crystal  space group  functional  result
Ag1 In2  P4/nmm  r²SCAN  conventional cell volume 136.7 Å³; number of formula units Z 2
YScO3  R3c  MACE-MPA-0 (machine-learned potential)  conventional cell volume (hexagonal axes, Z = 6) 396.3 Å³
Ag2SrSnS4  C2/m  PET-OMat-S (machine-learned potential)  conventional cell volume (Z = 2) 358.3 Å³
Mo1 Ta1  Cmmm  r²SCAN  conventional cell volume 66.76 Å³; number of formula units Z 2
Li2 Mg1 Si1 Te4  I$\bar{4}$2m  GGA-PBEsol  conventional cell volume (16 atoms) 472.9 Å³; volume per atom 29.56 Å³
cesium silver antimony chloride double perovskite  Fm$\bar{3}$m  BLYP  conventional cell volume (40 atoms) 1372 Å³
As2 Ba1 K4  Pnma  r2SCAN+rVV10  conventional cell volume 1026 Å³; number of formula units Z 4
Bi2 La1 Sb1  C2/m  HISS  conventional cell volume 240.6 Å³; number of atoms in the cell 8; volume per atom 30.07 Å³
Hg3 Se4 Zn1  P$\bar{4}$3m  Stillinger-Weber (force field)  conventional cell volume 213.9 Å³; number of formula units Z 1
α-copper(II) arsenate  P2$_1$/c  r2SCAN+U  conventional cell volume 289.4 Å³; number of formula units Z 2
Ge1 Ni2 Si1  P2$_1$/m  MACE-MPA-0 (machine-learned potential)  conventional cell volume 103.1 Å³; number of formula units Z 2
Hf2 In1 Li1  P4/mmm  PET-OMat-S (machine-learned potential)  conventional cell volume (4 atoms) 80.01 Å³; volume per atom 20.00 Å³
Al2 Ga1 Mo3 Sb3  Fmm2  MACE-MPA-0 (machine-learned potential)  conventional cell volume 621.4 Å³; number of atoms in the cell 36
Co1 Nb5 Rh2  P$\bar{4}$m2  GGA-PBE  conventional cell volume (8 atoms) 130.2 Å³
Ge2 Ir1 O6  Pbcn  r²SCAN  conventional cell volume (Z = 4) 348.5 Å³; volume per atom 9.680 Å³
CsNiO2  C2/m  r²SCAN  conventional cell volume (16 atoms) 349.1 Å³; volume per atom 21.82 Å³
Ni2 Rh1 Sc4 Zn1  R$\bar{3}$m  SevenNet-0 (machine-learned potential)  conventional cell volume (hexagonal axes, 24 atoms) 406.5 Å³
Ca1 K2 O4 Zr1  F$\bar{4}$3m  GGA-PBE  conventional cell volume 860.9 Å³; number of formula units Z 4
Al1 Ga3 Sb4  P$\bar{4}$3m  PBEsol+D3(BJ)  conventional cell volume 225.6 Å³; number of formula units Z 1; volume per atom 28.20 Å³
Pb2SbAsO4I2  Amm2  r²SCAN  conventional cell volume 433.2 Å³; number of formula units Z 2
Ge1 Ru2 Si1  P2$_1$  GGA-PBEsol  conventional cell volume 107.9 Å³; number of atoms in the cell 8; volume per atom 13.49 Å³
F6 Hg3 S2 Si1  P$\bar{3}$m1  r2SCAN+rVV10  conventional cell volume (12 atoms) 203.5 Å³; volume per atom 16.96 Å³
tantalum dioxyfluoride  Pmma  r2SCAN+rVV10  conventional cell volume (8 atoms) 118.9 Å³
Al1 Ga3 P2 Sb2  Cm  r²SCAN  conventional cell volume 390.4 Å³; number of atoms in the cell 16